Calculated properties

r2SCAN+rVV10 gives rhombohedral Ba$_{3}$Sn$_{2}$ (R-3) a cell volume V (hexagonal axes, 45 atoms) of 1991 Å³.
DFT (LDA) gives hexagonal LiCuS (P-6m2) a unit cell volume of 44.10 Å³ and a number of atoms in the cell of 3.
DFT (r2SCAN) gives Hf3Co2CuAu2 (Ama2) a cell volume V (Z = 4) of 520.9 Å³ and a volume per atom of 16.28 Å³.
DFT-PBEsol gives cubic RbBH4 (F-43m) a unit-cell volume of 321.6 Å³ and a number of formula units Z of 4.
hybrid DFT (HSE06) predicts that rhombohedral Al$_{5}$PSb$_{4}$ (R3m) has a unit cell volume (hexagonal axes) of 823.9 Å³, a number of formula units Z of 3 and a volume per atom of 27.46 Å³.
PET-MAD-S 1.6+D3(BJ) (machine-learned potential) gives rhombohedral In$_{2}$SeS (R3m) a unit-cell volume (hexagonal axes) of 333.4 Å³, a number of formula units Z of 3 and a volume per atom of 27.78 Å³.
DFT (r2SCAN) gives monoclinic PbCdSn$_{2}$Se$_{4}$ (P2/m) a conventional cell volume (8 atoms) of 214.2 Å³.
PBE+D3(BJ) predicts that Na3HI2 (P4/mmm) has a volume of the unit cell (6 atoms) of 184.9 Å³.
DFT-PBEsol predicts that cubic CoTa (Pm-3m) (remark: not the ground state) has a cell volume (2 atoms) of 28.03 Å³ and a volume per atom of 14.01 Å³.
DFT (r2SCAN) predicts that tetragonal Sc$_{2}$ZrAlN (P4/mmm) has a volume of the unit cell (Z = 1) of 85.89 Å³.
DFT-PBEsol predicts that SnSi2 (P-3m1) has a unit cell volume of 144.1 Å³ and a number of atoms in the cell of 6.
DFT (r2SCAN) predicts that tetragonal Zr$_{2}$Ir$_{2}$Sn (P4/mbm) has a unit-cell volume of 190.0 Å³, a number of atoms in the cell of 10 and a volume per atom of 19.00 Å³.
DFT (r2SCAN) predicts that In6GaN2As5 (R3m) has a unit cell volume (hexagonal axes, Z = 3) of 1009 Å³.
DFT (r2SCAN) gives CaY2Cu9 (R-3m) a cell volume V (hexagonal axes, 36 atoms) of 563.8 Å³.
r2SCAN+rVV10 predicts that monoclinic Sb$_{3}$AsO$_{6}$ (P2$_{1}$) has a volume of the unit cell of 333.8 Å³ and a number of formula units Z of 2.
rev-vdW-DF2 predicts that WIr3 (Pm-3m) has a unit-cell volume (4 atoms) of 58.41 Å³.